Calculated properties

At the DFT-r2SCAN level, Cs3TlF6 (space group I4/mmm) shows an EFG Vzz (Tl) of 18.8 ×10²¹ V/m² and a Tl-site field-gradient asymmetry parameter of 0.00.

According to DFT-r2SCAN, monoclinic silver indium tungsten oxide (AgInW2O8) (space group P2/c) has an EFG Vzz (W) of 15.0 ×10²¹ V/m² and a W-site field-gradient asymmetry parameter of 0.86.

According to DFT-r2SCAN, orthorhombic zinc beryllium oxide (Zn3BeO4) (space group Pmn21) has an EFG Vzz (Be) of -0.043 ×10²¹ V/m², a Be-site field-gradient asymmetry parameter of 0.41, a magnitude of the Be quadrupole coupling constant of 0.055 MHz and a highest nuclear quadrupole resonance frequency of beryllium of 0.028 MHz.

At the r2SCAN+rVV10 level, monoclinic sodium osmium bromide (Na2OsBr6) (space group P21/c) shows an EFG Vzz (Na) of 0.44 ×10²¹ V/m², a Na-site field-gradient asymmetry parameter of 0.55, a magnitude of the Na quadrupole coupling constant of 1.12 MHz and a highest nuclear quadrupole resonance frequency of sodium of 0.586 MHz.

According to DFT-r2SCAN, monoclinic Sr-Zn-Ga compound Sr2Zn2Ga (space group C2/m) has an EFG Vzz (Ga) of 4.78 ×10²¹ V/m², a Ga-site field-gradient asymmetry parameter of 0.37, a magnitude of the Ga quadrupole coupling constant of 19.8 MHz and a highest nuclear quadrupole resonance frequency of gallium of 10.1 MHz.

According to DFT-r2SCAN, orthorhombic thulium nickel germanide (TmNiGe3) (space group Cmmm) has an EFG Vzz (Ni) of -3.20 ×10²¹ V/m², a Ni-site field-gradient asymmetry parameter of 0.18, a magnitude of the Ni quadrupole coupling constant of 12.5 MHz and a highest nuclear quadrupole resonance frequency of nickel of 6.30 MHz.

At the DFT-r2SCAN level, orthorhombic Sr-Ag-Au-Ga compound SrAgAuGa2 (space group Imm2) shows an EFG Vzz (Sr) of -2.56 ×10²¹ V/m², a Sr-site field-gradient asymmetry parameter of 0.55, a magnitude of the Sr quadrupole coupling constant of 18.9 MHz, a highest nuclear quadrupole resonance frequency of strontium of 3.07 MHz and an EFG Vzz (Ag) of 6.27 ×10²¹ V/m².

At the DFT-r2SCAN level, tetragonal samarium cobalt boride (SmCo2B2) (space group I4/mmm) shows an EFG Vzz (Co) of 1.51 ×10²¹ V/m², a Co-site field-gradient asymmetry parameter of 0.00, a magnitude of the Co quadrupole coupling constant of 15.3 MHz, a highest nuclear quadrupole resonance frequency of cobalt of 3.28 MHz, an EFG Vzz (B) of 0.95 ×10²¹ V/m² and a B-site field-gradient asymmetry parameter of 0.00.